First-principles data

r²SCAN predicts that Li₈Ce₇Ge₁₀ (Cmmm) has a cohesive energy of 3.90 eV atom⁻¹ and a ρ_calc of 5.65 g/cc.

r²SCAN+rVV10 predicts that Bi₄Po₃Se₃ (Cm) has a cohesive energy of 2.88 eV atom⁻¹, a ρ_calc of 8.58 g/cc and a formation energy per atom including spin-orbit coupling of -0.222 eV atom⁻¹.

r²SCAN+rVV10 predicts that LaSbTe (Pnma) has a cohesive energy of 4.65 eV atom⁻¹, a ρ_calc of 6.84 g/cc and a formation energy per atom including spin-orbit coupling of -1.467 eV atom⁻¹.

AFQMC predicts that gallium nitride (GaN) (Fmm2) has a cohesive energy of 4.177 eV atom⁻¹. Experimentally, GaN (P63mc) has a cohesive energy of 205.6 kcal/mol, or 4.458 eV per atom.

r²SCAN predicts that MgV₄Se₈ (C2/m) has a cohesive energy of 4.12 eV atom⁻¹ and a ρ_calc of 5.18 g/cc.

r²SCAN gives Rb₃Pa₂PuO₉ (P-3m1) a cohesive energy of 6.07 eV atom⁻¹, a ρ_calc of 7.44 g/cc and a formation energy per atom including spin-orbit coupling of -3.190 eV atom⁻¹.

r²SCAN gives Pu₂ONBr (C2/m) a cohesive energy of 5.42 eV atom⁻¹, a ρ_calc of 9.65 g/cc and a formation energy per atom including spin-orbit coupling of -2.306 eV atom⁻¹.